DFT results

AcBi3S6 (P21/m), interstitial S
functional: hybrid DFT (HSE06)
remark: further charges may be stable
E(4+/2+) - E_VBM: 0.34 eV
E_CBM - E(4+/2+): 1.70 eV
E(2+/0) - E_VBM: 0.89 eV
E_CBM - E(2+/0): 1.15 eV
E(0/2−) - E_VBM: 1.63 eV
E_CBM - E(0/2−): 0.41 eV

ordered Zr0.5Ti0.5O2 (P2/c), H_i center
functional: hybrid DFT (HSE06)
E(+/0) - E_VBM: 4.03 eV
E_CBM - E(+/0): 0.71 eV
E(0/−) - E_VBM: 4.24 eV
E_CBM - E(0/−): 0.51 eV

CdZn3S4 (P-43m), interstitial S
functional: hybrid DFT (HSE06)
remark: further charges may be stable
E(2+/0) - E_VBM: 0.65 eV
E_CBM - E(2+/0): 2.29 eV

As1 Ru1 Ta1 (F-43m), Te_As center
functional: hybrid DFT (HSE06)
E(+/0) - E_VBM: 1.33 eV
E_CBM - E(+/0): 0.00 eV

C3 Mg2 (C2/m), V_C center, Wyck. 2a, frac. coords. 0 0 0
functional: hybrid DFT (HSE06)
remark: further charges may be stable
E(2+/+) - E_VBM: 1.39 eV
E_CBM - E(2+/+): 0.91 eV
E(+/0) - E_VBM: 1.43 eV
E_CBM - E(+/0): 0.87 eV
E(0/−) - E_VBM: 1.81 eV
E_CBM - E(0/−): 0.49 eV

antiperovskite Na3OCl, Se_Cl center
functional: r2SCAN with HSE06 band edges
remark: further charges may be stable
E(0/−) - E_VBM: 1.39 eV
E_CBM - E(0/−): 2.20 eV

cubic In2Ge2O7, H_i center
functional: DD-RSH-CAM
E(+/0) - E_VBM: 4.15 eV
E_CBM - E(+/0): 0.00 eV

TlCuThSe3 (Cmcm), Th on Cu's site
functional: r2SCAN+rVV10 with HSE06 band edges
E(3+/2+) - E_VBM: 0.96 eV
E_CBM - E(3+/2+): 1.30 eV
E(2+/+) - E_VBM: 1.53 eV
E_CBM - E(2+/+): 0.73 eV